Crystal & Space group & System & Method & Remark & Result \\
\hline
lithium orthoantimonate (Li₃SbO₄) & P2/c & substitutional Cl impurity at the O site (Cl_O), Wyckoff position 4g (0.26, 0.14, 0.02) & r²SCAN with HSE06 band edges & - & no. of unpaired electrons for defect charge +1 0.00; no. of unpaired electrons for defect charge 0 1; no. of unpaired electrons for defect charge -1 0.00 \\
Np₂Se₅ & P4₂/nmc & - & r²SCAN & - & Np 6d partial density of states at the Fermi level per eV per Np atom 0.11; Np 5f partial density of states at the Fermi level per eV per Np atom 1.42; Se 4p partial density of states at the Fermi level per eV per Se atom 0.30 \\
BOS & P1 & conduction electrons & HSE06 + spin-orbit coupling & - & 900 K Seebeck coefficient when doped to 1e+18 carriers per cubic centimeter -757 μV K⁻¹; 900 K Seebeck coefficient when doped to 1e+19 carriers per cubic centimeter -558 μV K⁻¹; 900 K Seebeck coefficient when doped to 1e+20 carriers per cubic centimeter -360 μV K⁻¹; 900 K Seebeck coefficient when doped to 1e+21 carriers per cubic centimeter -155 μV K⁻¹ \\
V₆Ge₂P & P31m & neutral vanadium vacancy (Vac_V) (14-fold site), 27-atom supercell, referenced to the pure elements & HSE & doubtful: it includes the strain energy of another functional's geometry & defect formation enthalpy ΔHf 1.32 eV \\
La10Sn4O3 & I4/mmm & neutral La vacancy (site 3 of 4), 34-atom cell & GGA-PBEsol & - & density of states within about 0.4 eV of the Fermi energy 0.829 states/eV per atom \\
BiCoO(PO₄) & P2₁/c & at 300 kelvin & r²SCAN+U & - & cutoff frequency for 50% of the phonon heat transport 43 1/cm; cutoff frequency for 90% of the phonon heat transport 172 1/cm \\
SrAs & P-62m & - & r²SCAN + spin-orbit coupling & The undoped crystal's own electrons and holes change the coefficient by 10 μV/K or more up to 10¹⁸ per cm³ at 300 K, up to 10¹⁹ at 600 K and up to 10²⁰ at 900 K, and the second set's often at heavier doping and lower temperature too. Those values, of which some even have their sign reversed, hang on the gap, and on giving electrons and holes the same relaxation time. r2SCAN usually makes a gap too narrow. HSE06 gives these bands a gap of 0.55 eV & σaa/τ at zero doping and T = 300 K 0.0041 ×10¹⁸ per Ω m s; σaa/τ at zero doping and T = 600 K 0.13 ×10¹⁸ per Ω m s; σaa/τ at zero doping and T = 900 K 0.51 ×10¹⁸ per Ω m s; undoped conductivity σ along lattice vector c divided by scattering time τ at 300 K 0.026 ×10¹⁸ per Ω m s; undoped conductivity σ along lattice vector c divided by scattering time τ at 600 K 0.92 ×10¹⁸ per Ω m s; undoped conductivity σ along lattice vector c divided by scattering time τ at 900 K 4.2 ×10¹⁸ per Ω m s \\
RbAu₃Si & R3m & (11-20) facet, thickness t = 17.0 Å & TASK & - & vacuum work function 2.68 eV \\
BaCaCr₂O₈ & P-3m1 & (0001) facet, outermost layer half a layer of Ba, subsurface O & r²SCAN & - & energy separation of unfilled surface states below the conduction-band bottom 0.25 eV; mean in-plane tensile surface stress -0.2 N/m \\
hafnium triiodide (HfI₃) & P6₃/mcm & - & PBEsol + spin-orbit coupling & - & superconducting pairing gap 0.035 meV; London length λL 100 nm; ξ 1600 nm; phonon-enhanced Sommerfeld coefficient 7.2 mJ/(K² mol of formula units); Fermi-level density of states g(EF) summed over spin 0.53 per eV per atom; plasma energy ħω_p 2.3 eV \\
KNaCe2Br8 & P2/m & - & r²SCAN+U shifted to the HSE06 gap & - & n(0) 1.65; optical permittivity ε_opt 2.73; refractive index at 589 nm 1.67; double refraction at long wavelengths 0.067; double refraction for 589 nm light 0.073; Abbe's number 45 \\
Mg₄Ag₂Au₃ & C2/m & - & r²SCAN & - & modulus of rigidity 21.0 GPa; Young's modulus 58.3 GPa; transverse contraction ratio 0.39; theoretical density 9.49 g/cm3; bulk modulus B 87.2 GPa; universal anisotropy index A^U 24 \\
La₄Cu₃O₄Se₄ & I-42m & - & r²SCAN & - & bulk resistivity times mean free path along the axis where the product is largest 178 ×10⁻¹⁶ Ω m² \\
CuZnPdO4 & Imma & - & r²SCAN & - & gravimetric heat capacity at constant volume (298 K) 0.444 J/g·K \\
Sc₂AuZn & Pmmn & - & r²SCAN & - & interband imaginary permittivity ε″ at 0.5 eV 50; interband imaginary permittivity ε″ at 0.75 eV 68; interband imaginary permittivity ε″ at 1 eV 28; interband imaginary permittivity ε″ at 1.25 eV 15; interband imaginary permittivity ε″ at 1.5 eV 13; interband imaginary permittivity ε″ at 2 eV 12 \\
TiTlBr₆ & R-3 & same cell size and shape as TiInBr₆ & r²SCAN & - & mean distance to the closest neighbouring atom 2.555 Å; average of the 6 shortest interatomic distances from the Tl site 2.942 Å \\